## LaIrSi2 (space group Cmcm)
r²SCAN results
ε″ (interband, 0.5 eV): 53
ε″ (interband, 0.75 eV): 32
ε″ (interband, 1 eV): 25
ε″ (interband, 1.25 eV): 17
ε″ (interband, 1.5 eV): 14
ε″ (interband, 2 eV): 14

## LaNb2Ru2 (space group #139)
r²SCAN results
ε″ (interband, 0.5 eV): 44
ε″ (interband, 0.75 eV): 35
ε″ (interband, 1 eV): 25
ε″ (interband, 1.25 eV): 24
ε″ (interband, 1.5 eV): 25
ε″ (interband, 2 eV): 23

## MnB2 (space group #71)
r²SCAN results
ε″ (interband, 0.5 eV): 28
ε″ (interband, 0.75 eV): 21
ε″ (interband, 1 eV): 22
ε″ (interband, 1.25 eV): 21
ε″ (interband, 1.5 eV): 18
ε″ (interband, 2 eV): 18

## ordered Mg0.5Zn0.5Pd (space group #123)
r²SCAN results
ε″ (interband, 0.5 eV): 24
ε″ (interband, 0.75 eV): 21
ε″ (interband, 1 eV): 19
ε″ (interband, 1.25 eV): 14
ε″ (interband, 1.5 eV): 12
ε″ (interband, 2 eV): 10